{"formula": "Zr₆AlO", "sg": "No. 148", "xc": "r²SCAN", "magnetic moment per formula unit [μB]": 0.00}
{"formula": "Li3BN2", "sg": "P42/mnm", "xc": "r²SCANh", "magnetic moment per formula unit [μB]": 0.00}